| crystal | space group | case | theory | remark | result |
|---|---|---|---|---|---|
| MgCd3O4 | Pmmm | -1.5% biaxial strain in the (001) plane | AM05 | - | electronic DOS in a window of about ±0.2 eV centered on the Fermi energy 0.068 states/eV per atom; E<sub>strain</sub> 4.468 meV per atom; mean in-plane stress (negative in compression) -3.879 GPa |
| ZrTa3 | Fm-3m | - | BEEF-vdW | - | electronic DOS in a window of about ±0.2 eV centered on the Fermi energy 1.611 states/eV per atom; mean magnitude of the group velocity on the Fermi surface 4.506 10⁵ m/s |
| Ni<sub>2</sub>AuCu<sub>8</sub> | - | (001)-oriented film, about 11 Å thick (on the ordered crystal's own axes) | DFT-PBEsol | - | electronic DOS in a window of about ±0.2 eV centered on the Fermi energy 0.479 states/eV per atom |
| Co5CuAl4 | P4/mmm | - | DFT-PBEsol | - | electronic DOS in a window of about ±0.2 eV centered on the Fermi energy 0.732 states/eV per atom |
| Sn2GeSiAs4 | I-42m | - | DFT-HSE06 | - | electronic DOS in a window of about ±0.2 eV centered on the Fermi energy 0.313 states/eV per atom |
| V<sub>2</sub>W | P6<sub>3</sub>/mmc, No. 194 | (10-10) facet, 4.2 Å film | r2SCAN+SOC | - | electronic DOS in a window of about ±0.2 eV centered on the Fermi energy 1.624 states/eV per atom |
| TaCu3Al | Cmcm | - | LAK | - | electronic DOS in a window of about ±0.2 eV centered on the Fermi energy 0.328 states/eV per atom |
| HfZr<sub>3</sub>CN<sub>2</sub> | Imm2, No. 44 | - | DFT-HSE06 | - | electronic DOS in a window of about ±0.2 eV centered on the Fermi energy 0.495 states/eV per atom |
| Li2PbPH | Cmcm | - | DFT-HSE06 | - | electronic DOS in a window of about ±0.2 eV centered on the Fermi energy 0.050 states/eV per atom |
| Pd2PtC2 | C2 | -3% biaxial strain in the (010) plane | MS-B86bl | - | electronic DOS in a window of about ±0.2 eV centered on the Fermi energy 0.405 states/eV per atom |
| LaPdGa<sub>2</sub>Si | Imm2, No. 44 | - | r2SCAN+SOC | - | electronic DOS in a window of about ±0.2 eV centered on the Fermi energy 0.247 states/eV per atom |
| Zr5RuCo4 | P4/mmm | - | PBEsol+SOC | - | electronic DOS in a window of about ±0.2 eV centered on the Fermi energy 0.884 states/eV per atom; highest spin magnetic moment among all atomic sites 0.990 μ_B; largest magnitude of the atomic orbital moment μ<sub>L</sub> 0.054 μ_B |
| Mn2AlAu | P4/mmm | on the lattice of Mn2AlZn | DFT-PBEsol | - | electronic DOS in a window of about ±0.2 eV centered on the Fermi energy 1.173 states/eV per atom; mean magnitude of the group velocity on the Fermi surface 1.875 10⁵ m/s; spin polarization around the Fermi energy -61.52 %; highest spin magnetic moment among all atomic sites 2.456 μ_B; orbital magnetic moment of the most magnetic element 0.044 μ_B |
| InSnBi | - | (100)-oriented film, about 9 Å thick, with Au for the outermost In | DFT-PBEsol | doubtful | electronic DOS in a window of about ±0.2 eV centered on the Fermi energy 0.527 states/eV per atom |
| Ti<sub>2</sub>IrSi<sub>3</sub> | P4/mmm, No. 123 | on the lattice of Ru2IrSi3 | DFT (LDA) | - | electronic DOS in a window of about ±0.2 eV centered on the Fermi energy 0.890 states/eV per atom |
| ZrHfAg | P4/nmm, No. 129 | - | SG4 | - | electronic DOS in a window of about ±0.2 eV centered on the Fermi energy 0.972 states/eV per atom |
| YZnSi | I4<sub>1</sub>md, No. 109 | on the lattice of LaZnSi | HISS | - | electronic DOS in a window of about ±0.2 eV centered on the Fermi energy 0.335 states/eV per atom |
| Cr<sub>5</sub>Te<sub>4</sub> | I4/m, No. 87 | on the lattice of Ti5Te4 | DFT-r2SCAN | doubtful | electronic DOS in a window of about ±0.2 eV centered on the Fermi energy 0.509 states/eV per atom; spin polarization around the Fermi energy 5.83 %; highest spin magnetic moment among all atomic sites 3.471 μ_B |
| Y<sub>2</sub>FeC | Immm, No. 71 | +1% biaxial strain in the (001) plane | SOGGA | - | electronic DOS in a window of about ±0.2 eV centered on the Fermi energy 0.814 states/eV per atom; mean magnitude of the group velocity on the Fermi surface 2.815 10⁵ m/s; spin polarization around the Fermi energy 5.32 %; highest spin magnetic moment among all atomic sites 0.961 μ_B; E<sub>strain</sub> 2.681 meV per atom; mean in-plane stress (negative in compression) 2.115 GPa |
| lead telluride | I4/mmm, No. 139 | - | rVV10 | - | electronic DOS in a window of about ±0.2 eV centered on the Fermi energy 0.131 states/eV per atom |
| Mg<sub>2</sub>ScPd<sub>2</sub> | C2/m, No. 12 | - | DFT-r2SCAN | - | electronic DOS in a window of about ±0.2 eV centered on the Fermi energy 0.461 states/eV per atom |
| WSO6 | - | sheet | DFT-r2SCAN | - | electronic DOS in a window of about ±0.2 eV centered on the Fermi energy 0.213 states/eV per atom |
| FeIrAs | P-62m, No. 189 | on the lattice of FeCoAs | DFT (LDA) | - | electronic DOS in a window of about ±0.2 eV centered on the Fermi energy 0.433 states/eV per atom; spin polarization around the Fermi energy -68.64 %; highest spin magnetic moment among all atomic sites 1.863 μ_B |
| VTiCN | R3m | on the lattice of VHfCN | DFT-PBEsol | - | electronic DOS in a window of about ±0.2 eV centered on the Fermi energy 0.502 states/eV per atom; mean magnitude of the group velocity on the Fermi surface 3.768 10⁵ m/s |
| MoRu<sub>5</sub>Si<sub>4</sub> | P4/mmm, No. 123 | - | DFT-r2SCAN | doubtful | electronic DOS in a window of about ±0.2 eV centered on the Fermi energy 0.229 states/eV per atom |
| GeSbTe<sub>3</sub> | R3m, No. 160 | - | rVV10 | - | electronic DOS in a window of about ±0.2 eV centered on the Fermi energy 0.625 states/eV per atom |
| Na<sub>2</sub>LiFeH<sub>6</sub> | Fm-3m, No. 225 | - | DFT-r2SCAN | - | electronic DOS in a window of about ±0.2 eV centered on the Fermi energy 0.688 states/eV per atom; spin polarization around the Fermi energy -100 %; highest spin magnetic moment among all atomic sites 1.098 μ_B |
| ZrAu<sub>2</sub> | I4/mmm, No. 139 | on the lattice of NbAu2 | r2SCAN+SOC | - | electronic DOS in a window of about ±0.2 eV centered on the Fermi energy 0.726 states/eV per atom |
| FePd<sub>2</sub>Cu | - | (100)-oriented film, about 8 Å thick ({110} on the underlying tetragonal axes), with Ni for the outermost Cu | DFT-PBEsol | - | electronic DOS in a window of about ±0.2 eV centered on the Fermi energy 0.961 states/eV per atom; spin polarization around the Fermi energy -62.32 %; highest spin magnetic moment among all atomic sites 3.317 μ_B |
| GeNb3C3Sn | Pmm2 | - | r2SCAN+SOC | - | electronic DOS in a window of about ±0.2 eV centered on the Fermi energy 0.466 states/eV per atom |
| W<sub>2</sub>Ge | P-3m1, No. 164 | - | DFT-r2SCAN | - | electronic DOS in a window of about ±0.2 eV centered on the Fermi energy 0.506 states/eV per atom; mean magnitude of the group velocity on the Fermi surface 6.252 10⁵ m/s; free-carrier plasma energy averaged over all directions 6.442 eV; basal-plane Drude plasma energy ħω_p 5.449 eV; Drude plasma frequency for light polarized along c 8.070 eV; mean ρ<sub>0</sub> × λ over crystal directions 9.193 10⁻¹⁶ Ω m² |
| SrTaO3 | I4/mcm | +1.5% uniaxial strain along [110] | DFT-PBEsol | - | electronic DOS in a window of about ±0.2 eV centered on the Fermi energy 0.240 states/eV per atom; E<sub>strain</sub> 2.726 meV per atom; uniaxial stress (+ tensile, − compressive) 4.634 GPa |